DFT results

| Formula | Symmetry | Method | Result |
|---|---|---|---|
| TmNi2Si2 | I4/mmm | r2SCAN meta-GGA | unit cell volume (Z = 2) 144.0 Å³; volume per atom 14.40 Å³ |
| Al2AsSe | P4/mmm | r2SCAN meta-GGA | unit cell volume 75.76 Å³; number of formula units Z 1 |
| Sc3Cu2Ga | P-3m1 | r2SCAN meta-GGA | unit cell volume 211.0 Å³; number of atoms in the cell 12 |
| Ga2Al5IrO12 | R3 | HSE06 hybrid DFT | unit cell volume (hexagonal axes, Z = 3) 544.2 Å³ |